Calculated properties

P4/nmm BaZrN2(001) on P42/nmc HfO2(001) / r2SCAN+rVV10 with HSE06 band edges / band offset VBM(film) − VBM(substrate): 5.12 eV / band offset CBM(film) − CBM(substrate): 0.803 eV
C2/c Ta2O5(100) on P3121 Te(10-10) / r2SCAN+rVV10 with HSE06 band edges / band offset VBM(film) − VBM(substrate): -3.85 eV / band offset CBM(film) − CBM(substrate): 0.422 eV
rhombohedral KPrTe$_{2}$(10$\bar{1}$4) on top of chalcopyrite MgGeAs$_{2}$(110) / r2SCAN+rVV10 with HSE06 band edges (remark: 4f levels left out) / band offset VBM(film) − VBM(substrate): -0.02 eV / band offset CBM(film) − CBM(substrate): 0.07 eV
tetragonal CuAlS$_{2}$(110) on top of tetragonal InGaAs$_{2}$(100) [zincblende (110)] / r2SCAN+rVV10 with HSE06 band edges / band offset VBM(film) − VBM(substrate): -1.02 eV / band offset CBM(film) − CBM(substrate): 1.56 eV
Pbam Bi2Al4O9(100) on F-43m CdTe(110) / r2SCAN+rVV10 with HSE06 band edges / band offset VBM(film) − VBM(substrate): -0.312 eV / band offset CBM(film) − CBM(substrate): 2.26 eV
P63/mmc LiO(0001) on P-3m1 SnS2(0001), fit 2 / r2SCAN+rVV10 with HSE06 band edges / band offset VBM(film) − VBM(substrate): 0.884 eV / band offset CBM(film) − CBM(substrate): 2.96 eV
hexagonal AlN(10$\bar{1}$0) on top of rhombohedral RbDyO$_{2}$(0001) / r2SCAN+rVV10 with HSE06 band edges (remark: 4f levels left out) / band offset VBM(film) − VBM(substrate): -3.42 eV / band offset CBM(film) − CBM(substrate): -2.81 eV
tetragonal Ag$_{4}$SiO$_{4}$(110) on top of rhombohedral InGaZnO$_{4}$(11$\bar{2}$0) / r2SCAN+rVV10 with HSE06 band edges / band offset VBM(film) − VBM(substrate): 0.90 eV / band offset CBM(film) − CBM(substrate): -0.29 eV
SiC(100) (F$\bar{4}$3m) on top of cubic SiC$_{2}$N$_{4}$(100) / r2SCAN+rVV10 with HSE06 band edges / band offset VBM(film) − VBM(substrate): 1.49 eV / band offset CBM(film) − CBM(substrate): -1.85 eV
trigonal Pr$_{2}$O$_{2}$Se(01$\bar{1}$1) on top of tetragonal AlInP$_{2}$(001) [zincblende (100)] / r2SCAN+rVV10 with HSE06 band edges (remark: 4f levels left out) / band offset VBM(film) − VBM(substrate): -0.70 eV / band offset CBM(film) − CBM(substrate): 0.11 eV
cubic BeS(111)B on top of monoclinic V$_{2}$O$_{5}$(001) / r2SCAN+rVV10 with HSE06 band edges / band offset VBM(film) − VBM(substrate): 1.75 eV / band offset CBM(film) − CBM(substrate): 3.00 eV
rhombohedral CdCl$_{2}$(0001) on top of monoclinic B$_{4}$C(010) / r2SCAN+rVV10 with HSE06 band edges / band offset VBM(film) − VBM(substrate): -2.76 eV / band offset CBM(film) − CBM(substrate): -1.68 eV
tetragonal BiOCl(001) on top of tetragonal BaMoO$_{4}$(001) / r2SCAN+rVV10 with HSE06 band edges / band offset VBM(film) − VBM(substrate): 0.280 eV / band offset CBM(film) − CBM(substrate): -1.88 eV
monoclinic LaNbO$_{4}$(22$\bar{1}$) on top of trigonal CaMg$_{2}$As$_{2}$(10$\bar{1}$1), lattice match 2 / r2SCAN+rVV10 with HSE06 band edges / band offset VBM(film) − VBM(substrate): -3.90 eV / band offset CBM(film) − CBM(substrate): -0.477 eV
SiO$_{2}$(001) (I$\bar{4}$2d) on top of tetragonal In$_{2}$S$_{3}$(001) / r2SCAN+rVV10 with HSE06 band edges / band offset VBM(film) − VBM(substrate): -2.21 eV / band offset CBM(film) − CBM(substrate): 3.69 eV
P63mc BeO(11-20) on P63/mmc K3P(0001) / r2SCAN+rVV10 with HSE06 band edges / band offset VBM(film) − VBM(substrate): -6.15 eV / band offset CBM(film) − CBM(substrate): 2.58 eV